Computed values

r2SCAN meta-GGA predicts that Ba2NF (I4_1/amd) has an electron density-of-states effective mass of 0.53 m₀, a conduction band effective density of states N_c at 300 K of 9.5e+18 cm^-3, an energy distance from the lowest conduction band to the next of 0.75 eV, an effective mass (holes) of 0.77 m₀, a valence band DOS mass of 2.4 m₀ and a valence-band effective DOS at 300 K of 9.3e+19 cm^-3.
r2SCAN+U predicts that perovskite InCrO3 has an electron density-of-states effective mass of 0.35 m₀, a conduction band effective density of states N_c at 300 K of 5.3e+18 cm^-3, a separation between the lowest conduction band and the next one of the same spin of 0.97 eV, an effective mass (holes) of 3.5 m₀, a valence band DOS mass of 3.9 m₀ and a valence-band effective DOS at 300 K of 1.9e+20 cm^-3.
r2SCAN meta-GGA predicts that cobalt antimony sulfide (Pbca) has an electron density-of-states effective mass of 2.6 m₀, a conduction band effective density of states N_c at 300 K of 1.1e+20 cm^-3, an energy distance from the lowest conduction band to the next of 0.00 eV, an effective mass (holes) of 1.4 m₀, a valence band DOS mass of 3.8 m₀ and a valence-band effective DOS at 300 K of 1.9e+20 cm^-3.
r2SCAN meta-GGA predicts that Na5Dy4Si4O16F (I-4) has an electron density-of-states effective mass of 0.51 m₀, a conduction band effective density of states N_c at 300 K of 9e+18 cm^-3, an energy distance from the lowest conduction band to the next of 1.05 eV, an effective mass (holes) of 9.3 m₀, a valence band DOS mass of 12 m₀ and a valence-band effective DOS at 300 K of 1e+21 cm^-3.
r2SCAN+U predicts that ZnNiP2O7 (P2_1/c) has an electron density-of-states effective mass of 30 m₀, a conduction band effective density of states N_c at 300 K of 4e+21 cm^-3, a separation between the lowest conduction band and the next one of the same spin of 0.00 eV, an effective mass (holes) of 6.8 m₀, a valence band DOS mass of 5.7 m₀ and a valence-band effective DOS at 300 K of 3.5e+20 cm^-3.
r2SCAN+rVV10 predicts that C12H9Cl3INO (P-1) has an electron density-of-states effective mass of 6.2 m₀, a conduction band effective density of states N_c at 300 K of 3.8e+20 cm^-3, an energy distance from the lowest conduction band to the next of 0.07 eV, an effective mass (holes) of 15 m₀, a valence band DOS mass of 8.9 m₀ and a valence-band effective DOS at 300 K of 6.6e+20 cm^-3.
r2SCAN+rVV10 gives C5H5CuIN3O (C2/c) an electron density-of-states effective mass of 10 m₀, a conduction band effective density of states N_c at 300 K of 8.2e+20 cm^-3, an energy distance from the lowest conduction band to the next of 0.00 eV, an effective mass (holes) of 1.3 m₀, a valence band DOS mass of 3.8 m₀ and a valence-band effective DOS at 300 K of 1.9e+20 cm^-3.
r2SCAN meta-GGA gives Rb2Th(AsO4)2 (P21/c) an electron density-of-states effective mass of 0.54 m₀, a conduction band effective density of states N_c at 300 K of 1e+19 cm^-3, an energy distance from the lowest conduction band to the next of 0.59 eV, an effective mass (holes) of 23 m₀, a valence band DOS mass of 18 m₀ and a valence-band effective DOS at 300 K of 1.9e+21 cm^-3.
r2SCAN+rVV10 predicts that TlCuScBr6 (C2) has an electron density-of-states effective mass of 10 m₀, a conduction band effective density of states N_c at 300 K of 8e+20 cm^-3, a separation between the lowest conduction band and the next one of the same spin of 2.26 eV, an effective mass (holes) of 1.9 m₀, a valence band DOS mass of 2.8 m₀ and a valence-band effective DOS at 300 K of 1.2e+20 cm^-3.
r2SCAN meta-GGA predicts that Ag2BiScSe4 (P2/m) has an electron density-of-states effective mass of 0.25 m₀, a conduction band effective density of states N_c at 300 K of 3.2e+18 cm^-3, an energy distance from the lowest conduction band to the next of 0.44 eV, an effective mass (holes) of 0.22 m₀, a valence band DOS mass of 0.30 m₀ and a valence-band effective DOS at 300 K of 4e+18 cm^-3.
r2SCAN+rVV10 predicts that RbNa2PuI6 (R3) has an electron density-of-states effective mass of 16 m₀, a conduction band effective density of states N_c at 300 K of 1.6e+21 cm^-3, a separation between the lowest conduction band and the next one of the same spin of 0.01 eV, a separation between E_c↑ and E_c↓ of 1.72 eV, a valence band DOS mass of 19 m₀ and a valence-band effective DOS at 300 K of 2.1e+21 cm^-3.
r2SCAN meta-GGA predicts that IrSbTe (P2_13) has an electron density-of-states effective mass of 1.0 m₀, a conduction band effective density of states N_c at 300 K of 2.7e+19 cm^-3, an energy distance from the lowest conduction band to the next of 0.24 eV, an effective mass (holes) of 0.32 m₀, a valence band DOS mass of 1.8 m₀ and a valence-band effective DOS at 300 K of 6.3e+19 cm^-3.
r2SCAN+rVV10 gives PtC10N2H8Br2Cl2 (P-1) an electron density-of-states effective mass of 5.6 m₀, a conduction band effective density of states N_c at 300 K of 3.4e+20 cm^-3, an energy distance from the lowest conduction band to the next of 0.32 eV, an effective mass (holes) of 4.5 m₀, a valence band DOS mass of 5.8 m₀ and a valence-band effective DOS at 300 K of 3.5e+20 cm^-3.
r2SCAN+rVV10 gives Ag3SbSe4 (Pmn2_1) an electron density-of-states effective mass of 0.14 m₀, a conduction band effective density of states N_c at 300 K of 1.3e+18 cm^-3, an energy distance from the lowest conduction band to the next of 0.63 eV, an effective mass (holes) of 1.1 m₀, a valence band DOS mass of 3.6 m₀ and a valence-band effective DOS at 300 K of 1.7e+20 cm^-3.
r2SCAN+rVV10 predicts that NaCaBiBr6 (P-31c) has an electron density-of-states effective mass of 3.6 m₀, a conduction band effective density of states N_c at 300 K of 1.7e+20 cm^-3, an energy distance from the lowest conduction band to the next of 0.00 eV, an effective mass (holes) of 5.8 m₀, a valence band DOS mass of 13 m₀ and a valence-band effective DOS at 300 K of 1.1e+21 cm^-3.
r2SCAN+rVV10 gives C12H11FO4S (P-1) an electron density-of-states effective mass of 3.2 m₀, a conduction band effective density of states N_c at 300 K of 1.5e+20 cm^-3, an energy distance from the lowest conduction band to the next of 0.13 eV, an effective mass (holes) of 8.0 m₀, a valence band DOS mass of 8.6 m₀ and a valence-band effective DOS at 300 K of 6.3e+20 cm^-3.
r2SCAN meta-GGA predicts that Ba4YRu3O12 (Cm) has an electron density-of-states effective mass of 7.5 m₀, a conduction band effective density of states N_c at 300 K of 5.1e+20 cm^-3, a separation between the lowest conduction band and the next one of the same spin of 0.04 eV, an effective mass (holes) of 22 m₀, a valence band DOS mass of 9.1 m₀ and a valence-band effective DOS at 300 K of 6.9e+20 cm^-3.
r2SCAN+rVV10 predicts that C28H28N2NiO2S4 (P-1) has an electron density-of-states effective mass of 5.7 m₀, a conduction band effective density of states N_c at 300 K of 3.4e+20 cm^-3, a separation between the lowest conduction band and the next one of the same spin of 0.01 eV, a separation between E_c↑ and E_c↓ of 0.03 eV, an effective mass (holes) of 37 m₀ and a valence band DOS mass of 6.6 m₀.
r2SCAN meta-GGA predicts that Tl2YNpO8 (Cmmm) has an electron density-of-states effective mass of 33 m₀, a conduction band effective density of states N_c at 300 K of 4.7e+21 cm^-3, an energy distance from the lowest conduction band to the next of 0.32 eV, an effective mass (holes) of 1.0 m₀, a valence band DOS mass of 4.1 m₀ and a valence-band effective DOS at 300 K of 2.1e+20 cm^-3.
r2SCAN meta-GGA predicts that LAO (P-1) has an electron density-of-states effective mass of 0.89 m₀, a conduction band effective density of states N_c at 300 K of 2.1e+19 cm^-3, an energy distance from the lowest conduction band to the next of 0.23 eV, an effective mass (holes) of 7.2 m₀, a valence band DOS mass of 8.8 m₀ and a valence-band effective DOS at 300 K of 6.6e+20 cm^-3.
r2SCAN meta-GGA predicts that ZrTi2O6 (P1) has an electron density-of-states effective mass of 8.5 m₀, a conduction band effective density of states N_c at 300 K of 6.2e+20 cm^-3, an energy distance from the lowest conduction band to the next of 0.05 eV, an effective mass (holes) of 3.4 m₀, a valence band DOS mass of 3.1 m₀ and a valence-band effective DOS at 300 K of 1.4e+20 cm^-3.
r2SCAN meta-GGA predicts that Al4Pu4O11 (Pm) has an electron density-of-states effective mass of 6.4 m₀, a conduction band effective density of states N_c at 300 K of 4.1e+20 cm^-3, a separation between the lowest conduction band and the next one of the same spin of 0.01 eV, a separation between E_c↑ and E_c↓ of 0.02 eV, an effective mass (holes) of 1.9 m₀ and a valence band DOS mass of 1.8 m₀.
r2SCAN+rVV10 gives NaCa2InCl8 (P2/m) an electron density-of-states effective mass of 1.5 m₀, a conduction band effective density of states N_c at 300 K of 4.6e+19 cm^-3, an energy distance from the lowest conduction band to the next of 2.21 eV, an effective mass (holes) of 6.9 m₀, a valence band DOS mass of 7.0 m₀ and a valence-band effective DOS at 300 K of 4.7e+20 cm^-3.
r2SCAN meta-GGA gives Li2MnSiS4 (Pna2_1) an electron density-of-states effective mass of 1.9 m₀, a conduction band effective density of states N_c at 300 K of 6.6e+19 cm^-3, a separation between the lowest conduction band and the next one of the same spin of 0.12 eV, an effective mass (holes) of 5.5 m₀, a valence band DOS mass of 4.6 m₀ and a valence-band effective DOS at 300 K of 2.5e+20 cm^-3.